[r2SCAN] BaMgO2 [P3121, #152]: volume = 17 Å³ per atom
[r2SCAN] Ca3Ge2O7 [Cmc21, #36]: shear modulus = 88 GPa, Young's modulus = 224 GPa
[r2SCAN+rVV10] tetragonal TiAl(110)/rhombohedral Ba3Nb2O8(01-12) interface (remark: this method failed a lab check: work of separation): work of separation = 1.15 J/m²
[r2SCAN] Ta3Nb4W4 [C2/m, #12]: colour CIELAB (L*) = 79, colour CIELAB (a*) = 1, colour CIELAB (b*) = 2, colour CIELAB (C*) = 2
[r2SCAN+rVV10] RbCuAuCl6 [P1, #1]: magnetic moment = 0.1 μB per atom
[r2SCAN] Ce4N2Se3 [C2/c, #15], 600 K: lattice thermal conductivity (a) = 1.1 W/(m K), lattice thermal conductivity (b) = 1.3 W/(m K), lattice thermal conductivity (c) = 1.1 W/(m K)
[r2SCAN] Ca6Pt2N [P21/c, #14]: shear modulus = 20.7 GPa, Young's modulus = 53.4 GPa, Poisson ratio = 0.29, density = 4.63 g/cm³, hydrostatic bulk modulus = 42.2 GPa, universal anisotropy index = 0.44
[r2SCAN with HSE06 band edges] NaRhZrO4 [Imma, #74], V(O), site multiplicity 8, Wyckoff letter h, frac. coords 0 0.05 0.25 (remark: further charges may be stable): zero phonon line (hole capture at charge -1) = 1.82 eV, relaxation energy (hole capture at charge -1) = 0.89 eV, mean phonon energy (hole capture at charge -1) = 38 meV, lower bound on the Huang Rhys factor (hole capture at charge -1) = 23.8, classical barrier to nonradiative capture (hole capture at charge -1) = 0.24 eV, emission peak if radiative (hole capture at charge -1) = 0.92 eV